Computed values

SnTe4Y2 [C2/m], negative charge carriers (e⁻)
functional: r2SCAN + spin-orbit coupling
remark: The undoped crystal's own electrons and holes change the coefficient by 10 μV/K or more up to 10¹⁸ per cm³ at 600 K and up to 10¹⁹ at 900 K, and the second set's often at heavier doping and lower temperature too. Those values hang on the gap, and on giving electrons and holes the same relaxation time. r2SCAN usually makes a gap too narrow. HSE06 gives these bands a gap of 0.77 eV
thermopower S with 1e+18 carriers/cm³ at 300 K: -489 uV/K
thermopower S with 1e+19 carriers/cm³ at 300 K: -298 uV/K
thermopower S with 1e+20 carriers/cm³ at 300 K: -139 uV/K
thermopower S with 1e+21 carriers/cm³ at 300 K: -29 uV/K

Nb2O5 [C2], electrons
functional: HSE06 + spin-orbit coupling
thermopower S with 1e+18 carriers/cm³ at 300 K: -580 uV/K
thermopower S with 1e+19 carriers/cm³ at 300 K: -383 uV/K
thermopower S with 1e+20 carriers/cm³ at 300 K: -195 uV/K
thermopower S with 1e+21 carriers/cm³ at 300 K: -66 uV/K

anticotunnite Li2O, negative charge carriers (e⁻)
functional: HSE06 + spin-orbit coupling
thermopower S with 1e+18 carriers/cm³ at 300 K: -461 uV/K
thermopower S with 1e+19 carriers/cm³ at 300 K: -267 uV/K
thermopower S with 1e+20 carriers/cm³ at 300 K: -101 uV/K
thermopower S with 1e+21 carriers/cm³ at 300 K: -25 uV/K

AlF6Ga [R-3], negative charge carriers (e⁻)
functional: r2SCAN + spin-orbit coupling
thermopower S with 1e+18 carriers/cm³ at 300 K: -423 uV/K
thermopower S with 1e+19 carriers/cm³ at 300 K: -231 uV/K
thermopower S with 1e+20 carriers/cm³ at 300 K: -78 uV/K

SrBiO2Cl [Cmcm], holes
functional: HSE06 + spin-orbit coupling
thermopower S with 1e+18 carriers/cm³ at 300 K: 686 uV/K
thermopower S with 1e+19 carriers/cm³ at 300 K: 488 uV/K
thermopower S with 1e+20 carriers/cm³ at 300 K: 289 uV/K
thermopower S with 1e+21 carriers/cm³ at 300 K: 92 uV/K

AsP3 [Cm], mobile holes (h⁺)
functional: HSE06 + spin-orbit coupling
thermopower S with 1e+18 carriers/cm³ at 300 K: 510 uV/K
thermopower S with 1e+19 carriers/cm³ at 300 K: 312 uV/K
thermopower S with 1e+20 carriers/cm³ at 300 K: 128 uV/K
thermopower S with 1e+21 carriers/cm³ at 300 K: 24 uV/K

AgLaO3 [Pbcm], negative charge carriers (e⁻)
functional: HSE06 + spin-orbit coupling
thermopower S with 1e+18 carriers/cm³ at 300 K: -688 uV/K
thermopower S with 1e+19 carriers/cm³ at 300 K: -490 uV/K
thermopower S with 1e+20 carriers/cm³ at 300 K: -294 uV/K
thermopower S with 1e+21 carriers/cm³ at 300 K: -117 uV/K

ClNTh [P4/nmm], negative charge carriers (e⁻)
functional: HSE06 + spin-orbit coupling
thermopower S with 1e+18 carriers/cm³ at 300 K: -432 uV/K
thermopower S with 1e+19 carriers/cm³ at 300 K: -238 uV/K
thermopower S with 1e+20 carriers/cm³ at 300 K: -83 uV/K

Hf2La2O5S2 [I4/mmm], mobile holes (h⁺)
functional: HSE06 + spin-orbit coupling
thermopower S with 1e+18 carriers/cm³ at 300 K: 495 uV/K
thermopower S with 1e+19 carriers/cm³ at 300 K: 299 uV/K
thermopower S with 1e+20 carriers/cm³ at 300 K: 125 uV/K
thermopower S with 1e+21 carriers/cm³ at 300 K: 34 uV/K

Ba2Sc2O5 [Pbam], holes
functional: HSE06 + spin-orbit coupling
thermopower S with 1e+18 carriers/cm³ at 300 K: 724 uV/K
thermopower S with 1e+19 carriers/cm³ at 300 K: 526 uV/K
thermopower S with 1e+20 carriers/cm³ at 300 K: 328 uV/K
thermopower S with 1e+21 carriers/cm³ at 300 K: 138 uV/K

MgAl2O4 spinel [Fd-3m], electrons
functional: HSE06 + spin-orbit coupling
thermopower S with 1e+18 carriers/cm³ at 300 K: -372 uV/K
thermopower S with 1e+19 carriers/cm³ at 300 K: -184 uV/K
thermopower S with 1e+20 carriers/cm³ at 300 K: -54 uV/K

hexagonal Al2CaO4, negative charge carriers (e⁻)
functional: HSE06 + spin-orbit coupling
thermopower S with 1e+18 carriers/cm³ at 300 K: -388 uV/K
thermopower S with 1e+19 carriers/cm³ at 300 K: -199 uV/K
thermopower S with 1e+20 carriers/cm³ at 300 K: -60 uV/K

monazite-type AsLaO4, mobile holes (h⁺)
functional: r2SCAN + spin-orbit coupling
thermopower S with 1e+18 carriers/cm³ at 300 K: 656 uV/K
thermopower S with 1e+19 carriers/cm³ at 300 K: 458 uV/K
thermopower S with 1e+20 carriers/cm³ at 300 K: 264 uV/K
thermopower S with 1e+21 carriers/cm³ at 300 K: 96 uV/K

Au2BaSe2 [I41/amd], mobile holes (h⁺)
functional: r2SCAN + spin-orbit coupling
thermopower S with 1e+18 carriers/cm³ at 300 K: 560 uV/K
thermopower S with 1e+19 carriers/cm³ at 300 K: 363 uV/K
thermopower S with 1e+20 carriers/cm³ at 300 K: 180 uV/K
thermopower S with 1e+21 carriers/cm³ at 300 K: 50 uV/K

Hg2Se4Sn [I-4], mobile holes (h⁺)
functional: r2SCAN + spin-orbit coupling
remark: The undoped crystal's own electrons and holes change the coefficient by 10 μV/K or more up to 10¹⁸ per cm³ at 600 K and up to 10¹⁹ at 900 K, and the second set's often at heavier doping and lower temperature too. Those values, of which some even have their sign reversed, hang on the gap, and on giving electrons and holes the same relaxation time. r2SCAN usually makes a gap too narrow. HSE06 gives these bands a gap of 0.91 eV
thermopower S with 1e+18 carriers/cm³ at 300 K: 435 uV/K
thermopower S with 1e+19 carriers/cm³ at 300 K: 260 uV/K
thermopower S with 1e+20 carriers/cm³ at 300 K: 135 uV/K
thermopower S with 1e+21 carriers/cm³ at 300 K: 55 uV/K

Ca2CuMg2P3 [P63/mmc], negative charge carriers (e⁻)
functional: HSE06 + spin-orbit coupling
thermopower S with 1e+18 carriers/cm³ at 300 K: -493 uV/K
thermopower S with 1e+19 carriers/cm³ at 300 K: -297 uV/K
thermopower S with 1e+20 carriers/cm³ at 300 K: -121 uV/K
thermopower S with 1e+21 carriers/cm³ at 300 K: -34 uV/K